{"formula": "Li₂B₂O₄(OH)₄", "sg": "P2₁/c, #14", "case": "calculated at 300 K", "xc": "r²SCAN+rVV10", "lattice contribution to the thermal conductivity [W/(m K)]": 3.3, "lattice thermal conductivity κ_pure of isotopically pure material [W/(m K)]": 3.4, "κph with boundary scattering for 100 nm grains [W/(m K)]": 2.7, "lattice heat diffusivity [mm²/s]": 1.3, "isochoric heat capacity Cv [MJ/(m³ K)]": 2.55}